First-principles data

With r²SCAN, we obtain for Ba2Ag3Au4In (space group P-4m2) a unscreened plasma energy of free electrons of 4.14 eV, a least unscreened plasma energy over polarisations of 2.74 eV, a lowest plasmon of 7.49 eV, a plasmonic quality −ε1/ε2 at 633 nm of 0.61, a sunlight absorbed by an opaque piece of 37 % and a daylight through a 10 nm film of 31 %.
Calculations on YO (space group R-3m) (element: Y) with r²SCAN yield a mean screening shift of Y 3d5/2 of 0.80 eV.
With r²SCAN, we obtain for Ni6SnTe2 (space group I4mm) a plasma frequency of 3.34 eV, a rms Fermi velocity of 3.40 ×10⁵ m/s, a resistivity times mean free path of 16.1 ×10⁻¹⁶ Ω m², a lowest plasma frequency of 1.86 eV, a highest plasma frequency of 3.87 eV and a resistivity times mean free path along best axis of 12.1 ×10⁻¹⁶ Ω m².
With r²SCAN, we obtain for hexagonal YGaO3 (space group P63cm) a net magnetic moment of 0.00 μB/atom.
Calculations on Ti3Si4C7 (space group R3m) with BEEF-vdW (remark: without LO-TO splitting) yield a highest zone-center phonon frequency of 837 cm-1.
Calculations on La3TaO7 (space group Cmmm) with r²SCAN yield an electrons per atom (filled shells, La 5d) of 1.1, a band centre from the valence band top (filled shells, La 5d) of -2.08 eV, an electrons per atom (filled shells, La 4f) of 0.2, a band centre from the valence band top (filled shells, La 4f) of -1.00 eV, an electrons per atom (filled shells, Ta 5d) of 2.3 and a band centre from the valence band top (filled shells, Ta 5d) of -3.28 eV.
With HSE, we obtain for MoCl4 (space group P-31m) a sizes of the largest moments within atomic spheres (Mo) of 1.30 μB.
Calculations on La2AuAl3 (space group P63/mmc) with r²SCAN yield a mean Bader basin volume (La) of 23.1 Å³, a mean Bader basin volume (Au) of 30.6 Å³ and a mean Bader basin volume (Al) of 18.2 Å³.
With r²SCAN, we obtain for Hf4Ru3Zn (space group Pmmm) a mean Bader charge (Hf) of 1.51 e, a mean Bader charge (Ru) of -1.71 e and a mean Bader charge (Zn) of -0.89 e.
With r2SCAN+rVV10, we obtain for Li2YPuTe4 (space group P2/m) a sizes of spin moments (with spin-orbit coupling, Pu) of 4.76 μB.
With DFT-LDA, we obtain for Ba2LaSbO6 (space group C2/m) (in the unit cell of Ba2LaBiO6) a theoretical smallest direct gap of 3.604 eV.
Calculations on Pb3Cu8ZnO8 (space group C2) with Boltzmann equation in the hybrid HSE06 yield a share of the lattice thermal conductivity that is tunnelling between modes at 300 K by the Boltzmann equation in HSE06 of 9.58 %, a ratio of the best direction's lattice thermal conductivity to the worst's at 300 K by the Boltzmann equation in HSE06 of 1.35, a lattice thermal conductivity in its worst direction at 300 K by the Boltzmann equation in HSE06 of 2.26 W/(m K), a mean width of the phonons, as a share of their frequency, at 300 K by the Boltzmann equation in HSE06 of 2.11 % and a mean lattice thermal conductivity in HSE06 at 300 K of 2.64 W/(m K).